| crystal | symmetry | case | method | remark | result |
|---|---|---|---|---|---|
| C6H8Ag2N4O6S | P-1 | - | HSE06 hybrid DFT | - | calculated minimum vertical gap between the valence and conduction bands 2.74 eV; calculated Eg (with SOC) 2.60 eV |
| C14H12F4I2N2 | P2_1/c | - | r2SCAN-L | - | harmonic average of the effective mass of holes over crystal directions 3.787 m_0 |
| AsNbO4 | Pna2_1 | - | HSE06 hybrid DFT | - | calculated band gap 4.17 eV |
| Ba2LaSbO6 | R-3 | - | r2SCAN meta-GGA | - | 5p-projected electron count per Ba site in the occupied bands 5.9; centre of gravity of the occupied Ba 5p states with respect to the top of the valence band -10.71 eV; 5d-projected electron count per La site in the occupied bands 1.4; centre of gravity of the occupied La 5d states with respect to the top of the valence band -2.19 eV; 4f-projected electron count per La site in the occupied bands 0.3; centre of gravity of the occupied La 4f states with respect to the top of the valence band -1.17 eV |
| Cu2SBr | I-42d | - | HSE06 hybrid DFT | - | calculated band gap 0.00 eV |
| Ac2K3O6Tl | C2/m | - | r2SCAN meta-GGA | - | hull distance 48 meV atom⁻¹; cohesive energy of the solid 4.59 eV atom⁻¹; mass density 6.46 g/cm³; energy of formation including the spin-orbit interaction -2.188 eV atom⁻¹ |
| BaSnSe2F | P4/nmm | - | r2SCAN+rVV10 | - | unscreened plasma frequency 2.73 eV; vF,rms 4.92 ×10⁵ m/s; λ × ρ0 33.8 ×10⁻¹⁶ Ω m²; smallest intraband plasma frequency 0.09 eV; plasma frequency along the direction where it is highest 3.34 eV; product of resistivity and electron mean free path along the most favourable axis 22.5 ×10⁻¹⁶ Ω m² |
| Ca2NiSn3 | Cm | - | r2SCAN meta-GGA | - | unscreened free-carrier plasma energy ħω_p 3.29 eV; unscreened plasma energy (minimum over polarisation directions) 3.13 eV; lowest volume plasmon energy Ep 13.07 eV; localised surface plasmon Q factor (−ε1/ε2) for 633 nm light 0.03; solar absorptance of an opaque sample 43 %; luminous transmittance T_lum for a 10 nm thin film 24 % |
| Ag2CdI4 | I-42m | - | r2SCAN+rVV10 | - | hull distance 21 meV atom⁻¹; cohesive energy of the solid 2.36 eV atom⁻¹; mass density 5.41 g/cm³; energy of formation including the spin-orbit interaction -0.423 eV atom⁻¹ |
| NbPdTiZn(110) | P4mm | t_film = 4.0 Å | HISS+SOC | doubtful | electronic density of states near the Fermi level (within about 0.2 eV) 0.633 states/eV per atom |
| C7H9Cl4Hg2NO | P-1 | - | r2SCAN+rVV10 | - | bulk-to-shear modulus ratio 3.34; longitudinal elastic wave velocity (vl) 2.56 km/s; vt 1.18 km/s; mean sound speed 1.33 km/s; θD 167 K; amorphous limit of the lattice thermal conductivity 0.49 W m⁻¹ K⁻¹ |
| Ga2HfMo | Pnma | - | r2SCAN meta-GGA | - | Hf-site Vzz 17.6 ×10²¹ V/m²; EFG asymmetry (Hf) 0.77; modulus of the hafnium nuclear quadrupole coupling e²Qq/h 1432 MHz; Hf NQR frequency ν_NQR (highest line) 287 MHz; Mo-site Vzz -6.36 ×10²¹ V/m²; EFG asymmetry (Mo) 0.62 |
| Al2S4Te | C2/m | - | rev-vdW-DF2 | without LO-TO splitting | highest-frequency Γ mode without LO–TO splitting 519 cm⁻¹ |
| B2Br2H6 | P-1 | - | r2SCAN+rVV10 shifted to the HSE06 gap | - | photon energy at which the direct absorption coefficient reaches 1 μm⁻¹ 5.20 eV; calculated offset of the absorption onset above the band gap 0.04 eV; photon energy at which the direct absorption coefficient reaches 10 μm⁻¹ 5.48 eV; absorption coefficient at 589 nm from direct transitions 0.00 per μm; maximum theoretical PV efficiency for a 0.5-micrometer-thick absorber (direct absorption only) 0.0 % |
| Li8PbHg4Sn3Te16 | P-4m2 | no spin | r2SCAN+rVV10 | - | formation energy from the elements -0.53 eV atom⁻¹ |
| La3PdRh8 | R-3m | - | r2SCAN meta-GGA | - | modulus of rigidity (G) 41.6 GPa; Young's modulus of elasticity 114 GPa; transverse contraction ratio 0.37; mass density 10.2 g/cm³; hydrostatic bulk modulus 151 GPa; A^U 1.5 |
| amorphous Si73P16B11 oxide | - | - | r2SCAN+rVV10 | a learned potential made the glass | ρ 2.254 g/cm³; Young's modulus of elasticity 56.7 GPa; average cation coordination number 3.91; mean bond length ⟨d⟩ 1.588 Å; formation energy per atom (E_form) -2.79 eV atom⁻¹ |
| α-As3V4 | - | - | r2SCAN meta-GGA | - | modulus of rigidity (G) 81 GPa; Young's modulus of elasticity 191 GPa |
| tungsten(IV) selenide (WSe2) | P6_3mc | - | r2SCAN+rVV10 and r2SCAN | signs depend on the cell's orientation | piezoelectric constant e15 -0.01 C/m2; piezoelectric constant e31 0.00 C/m2; piezoelectric constant e33 -0.04 C/m2 |
| Hf2MgRh4Zn | R-3m | - | r2SCAN meta-GGA | - | EFG asymmetry (Zn) 0.00; modulus of the zinc nuclear quadrupole coupling e²Qq/h 0.123 MHz; Zn NQR frequency ν_NQR (highest line) 0.037 MHz |
| rhombohedral AlBiO3 | - | - | r2SCAN shifted to the HSE06 gap | - | long-wavelength index of refraction 2.29; clamped-ion dielectric permittivity ε(∞) 5.23; real part of the complex refractive index at 589 nm 2.36; birefringence in the long-wavelength limit 0.046; birefringence (λ = 589 nm) 0.060; Abbe coefficient 23 |
| Cu2PdSr2 | C2/m | - | r2SCAN meta-GGA | - | Re(ε) at 633 nm -2.2; optical dielectric constant (imaginary part, 633 nm) 11 |
| Ca2N4PaSc | P2/m | - | HSE06 hybrid DFT | - | calculated minimum vertical gap between the valence and conduction bands 2.22 eV; calculated Eg (with SOC) 1.92 eV; calculated smallest direct gap including spin–orbit coupling (SOC) 2.08 eV |
| BrSbSr | C2/m | temperature: 300 | Boltzmann equation in r2SCAN+rVV10 | - | average frequency-normalised phonon broadening at 300 K from r2SCAN including dispersion interactions 1.6 %; fractional contribution of intermode tunnelling to κph at T = 300 K from the phonon Boltzmann equation in r2SCAN 5.14 % |
| C4H12Cl2PtS2 | P21/c | at 0.5 GPa | rMGGAC | - | calculated band gap 3.29 eV |
| Cu2Fe2S5W | P1 | - | r2SCAN+rVV10 | - | net magnetization 0.00 μB per atom |
| Ca2Ir4SnGe3 | P-4m2 | - | r2SCAN meta-GGA | - | elastic constant C11 182 GPa; elastic constant C12 118 GPa; elastic constant C13 120 GPa; elastic constant C33 205 GPa; elastic constant C44 42.4 GPa; elastic constant C66 63.3 GPa |
| Mg4SSe2Te | P-4m2 | - | r2SCAN+rVV10 | - | centroid of the Mg-projected phonon DOS 246 cm⁻¹; centroid of the Te-projected phonon DOS 98 cm⁻¹; centroid of the Se-projected phonon DOS 134 cm⁻¹; centroid of the S-projected phonon DOS 228 cm⁻¹ |
| Ta2C(10-10)/BiNbO4(110) interface | - | - | r2SCAN+rVV10 | this method failed a lab check: work of separation | interfacial work of separation 3.84 J/m2 |
| dibarium trisilicate (Ba2Si3O8) | P2_1/c | holes | r2SCAN + spin-orbit coupling | The holes are so heavy that they may hop rather than move in bands, which the calculation assumes | max. power factor/τ (T = 300 K) 0.90 ×10¹⁰ W/(m K² s); max. power factor/τ (T = 600 K) 1.2 ×10¹⁰ W/(m K² s); max. power factor/τ (T = 900 K) 1.4 ×10¹⁰ W/(m K² s) |
| AlCsH8N4(001) | P4/n | top layer 4 H, then Cs | r2SCAN+rVV10 | - | shift of the outer H atoms toward the vacuum, relative to the slab midplane -0.03 Å |
| AgO | P21/c | electrons | r2SCAN + spin-orbit coupling | The undoped crystal's own electrons and holes change the coefficient by 10 μV/K or more up to 10¹⁹ per cm³ at 300 K, up to 10²⁰ at 600 K and up to 10²¹ at 900 K, and the second set's often at heavier doping and lower temperature too. Those values hang on the gap, and on giving electrons and holes the same relaxation time. r2SCAN usually makes a gap too narrow. HSE06 gives these bands a gap of 0.84 eV | max. power factor/τ (T = 300 K) 23 ×10¹⁰ W/(m K² s); max. power factor/τ (T = 600 K) 52 ×10¹⁰ W/(m K² s); max. power factor/τ (T = 900 K) 68 ×10¹⁰ W/(m K² s) |